At the DFT-r2SCAN level, Cu6 S8 Sn1 W1 (F-43m, #216) shows a S_vib at 50 K of 58 J/(mol K), a S_vib at 100 K of 168 J/(mol K), a S_vib at 200 K of 357 J/(mol K), a S_vib at 298 K of 494 J/(mol K), a S_vib at 600 K of 760 J/(mol K) and a S_vib at 1000 K of 960 J/(mol K).